Within r2SCAN, MgTiF6 in P-31c (-1.5% uniaxial strain along [0001]) is found to have a volume per atom of 12 Å^3/atom.

CaRh2Zn3 in P6/mmm was studied in r2SCAN, where its volume per atom equals 17 Å^3/atom.

CuIn2AsTe2 in I-4m2 was studied in r²SCAN+rVV10, where its volume per atom equals 29 Å^3/atom.

Within r2SCAN, BaAc4NiS4 in Pmmn is found to have a volume per atom of 29 Å^3/atom.